Computed values

YRhSe3 (P-1, triclinic), spin polarization neglected by r²SCAN+rVV10 -> mass density 5.89 g/cm^3, cohesive energy 4.94 eV per atom, DOS at the Fermi level 0.113 per eV per atom
amorphous Sb0.23Se0.51S0.26 by r²SCAN+rVV10 -> ρ 4.294 g/cm^3, avg. bond length 2.470 Å
CsAgSe (P63/mmc, hexagonal) by r²SCAN+rVV10 -> mass density 5.61 g/cm^3, formation energy ΔEcp relative to the most competing phases -17 meV per atom, cohesive energy 3.03 eV per atom
Rb2AuH (Fm-3m, cubic) by r²SCAN -> mass density 4.86 g/cm^3
Cu3O4 (P-1, triclinic) by r²SCAN+U+rVV10 -> mass density 5.06 g/cm^3
ordered V5Ge1.5Si1.5 (Fmm2, orthorhombic) by r²SCAN -> mass density 6.35 g/cm^3, formation energy ΔEcp relative to the most competing phases 0 meV per atom, cohesive energy 5.06 eV per atom, DOS at the Fermi level 0.48 per eV per atom
ScTaN2 (P63/mmc, hexagonal) by r²SCAN -> mass density 9.83 g/cm^3, formation energy ΔEcp relative to the most competing phases -77 meV per atom, cohesive energy 7.26 eV per atom, DOS at the Fermi level 0.01 per eV per atom
cadmium thiogallate (CdGa2S4) by r²SCAN -> mass density 3.95 g/cm^3, formation energy ΔEcp relative to the most competing phases -30 meV per atom, cohesive energy 3.50 eV per atom; vs experiment: density 3.97 g/cm³ (tetragonal chalcopyrite type, directly measured)
CuGeAsSe (R3m) by HSEsol -> mass density 5.68 g/cm^3, formation energy ΔEcp relative to the most competing phases -11 meV per atom
Cs3C14 (R-3, rhombohedral) by r²SCAN+rVV10 -> mass density 4.22 g/cm^3, formation energy ΔEcp relative to the most competing phases 50 meV per atom, cohesive energy 6.52 eV per atom, DOS at the Fermi level 0.33 per eV per atom
Co2B2O3Se3 (P-1, triclinic) by r²SCAN+rVV10 -> mass density 4.91 g/cm^3, formation energy ΔEcp relative to the most competing phases 69 meV per atom, cohesive energy 5.32 eV per atom, DOS at the Fermi level 0.17 per eV per atom
ordered Mg0.4Hg0.4Zn0.2Se (I-4m2, tetragonal) by r²SCAN -> mass density 5.636 g/cm^3, mean nearest-neighbour distance 2.574 Å, a 4.232 Å, unit-cell parameter c 29.94 Å, average distance from the Mg site to its 4 nearest neighbors 2.567 Å
Ca4Sb5 (I4/mmm, tetragonal) by PBEsol -> mass density 4.95 g/cm^3, formation energy ΔEcp relative to the most competing phases 239 meV per atom, DOS at the Fermi level 0.41 per eV per atom
ZrTa2C3 (P63/mmc, hexagonal) by r²SCAN -> mass density 11.38 g/cm^3, formation energy ΔEcp relative to the most competing phases 77 meV per atom, cohesive energy 8.16 eV per atom, DOS at the Fermi level 0.24 per eV per atom
amorphous Zr0.92La0.08O1.96 by r²SCAN+rVV10 (remark: a learned potential made the glass) -> ρ 5.52 g/cm^3
amorphous Si53Ca47 oxynitride with 16% N by r²SCAN+rVV10 (remark: a learned potential made the glass) -> ρ 2.88 g/cm^3
Li8Pb3 (R-3m, rhombohedral) by r²SCAN -> mass density 5.41 g/cm^3, formation energy ΔEcp relative to the most competing phases -2 meV per atom, cohesive energy 2.31 eV per atom, DOS at the Fermi level 0.19 per eV per atom
Sc3AgO (I4/mcm, tetragonal) by r²SCAN -> mass density 5.09 g/cm^3
GaNbO3 (Pca21, orthorhombic) by r²SCAN -> mass density 5.33 g/cm^3, formation energy ΔEcp relative to the most competing phases 29 meV per atom, cohesive energy 5.91 eV per atom
Pd2Au (C2/c) by r²SCAN -> mass density 14.3 g/cm^3
Bi15Sc16MoS48 (R3, rhombohedral) by r²SCAN -> mass density 4.80 g/cm^3, formation energy ΔEcp relative to the most competing phases 58 meV per atom, cohesive energy 4.35 eV per atom
Mg4Zn2As2Te3 (I-4m2) by r²SCAN+rVV10 -> mass density 4.18 g/cm^3, formation energy ΔEcp relative to the most competing phases 62 meV per atom, cohesive energy 2.90 eV per atom
CuIn2Ge2N5 (P21, monoclinic) by r²SCAN -> mass density 6.63 g/cm^3, formation energy ΔEcp relative to the most competing phases 57 meV per atom, cohesive energy 4.10 eV per atom, DOS at the Fermi level 0.01 per eV per atom
TiV8 (I4/mmm, tetragonal) by r²SCAN -> mass density 5.93 g/cm^3, formation energy ΔEcp relative to the most competing phases -6 meV per atom, cohesive energy 4.68 eV per atom, DOS at the Fermi level 1.16 per eV per atom
Cd2ZnSe3 (P3m1, trigonal) by PBEsol -> mass density 5.559 g/cm^3, mean nearest-neighbour distance 2.547 Å, a 4.189 Å, unit-cell parameter c 20.72 Å, average distance from the Se site to its 4 nearest neighbors 2.576 Å
CuAuS2F2 (P2/c, monoclinic), 2/2 SL by r²SCAN+D3(BJ) -> mass density 6.188 g/cm^3, mean nearest-neighbour distance 1.992 Å, a 7.212 Å, b-axis lattice constant 10.95 Å, unit-cell parameter c 5.026 Å, conventional unit cell angle β 101.3 deg
amorphous Ge0.17Sb0.27Se0.56 by r²SCAN+rVV10 (remark: a learned potential made the glass) -> ρ 4.999 g/cm^3, Young's modulus of elasticity 21.623 GPa, average CN 2.683, avg. bond length 2.562 Å, formation energy per atom -0.160 eV per atom
ordered V2NbMo0.5W0.5S8 (Amm2, orthorhombic) by rVV10 -> mass density 4.385 g/cm^3, mean nearest-neighbour distance 2.420 Å, a 12.15 Å, b-axis lattice constant 6.519 Å, unit-cell parameter c 11.30 Å, average distance from the S site to its 3 nearest neighbors 2.428 Å
La3Tl (Pm-3m) by r²SCAN -> mass density 7.88 g/cm^3, formation energy ΔEcp relative to the most competing phases 3 meV per atom, cohesive energy 3.79 eV per atom, DOS at the Fermi level 1.13 per eV per atom
SrPd2Pt3 (P6/mmm) by PBEsol -> mass density 13.52 g/cm^3, formation energy ΔEcp relative to the most competing phases -11 meV per atom, DOS at the Fermi level 0.60 per eV per atom
VBe8Si7As12P4 (P1, triclinic) by r²SCANh -> mass density 3.79 g/cm^3, formation energy ΔEcp relative to the most competing phases 62 meV per atom
wurtzite HgTe (P63mc) by r²SCAN+rVV10 -> mass density 7.84 g/cm^3, formation energy ΔEcp relative to the most competing phases 8 meV per atom, cohesive energy 1.78 eV per atom, DOS at the Fermi level 0.00 per eV per atom; vs experiment: HgTe (F-43m): density 8.17 g/cm³, cohesive energy 1.6 eV per atom (298 K)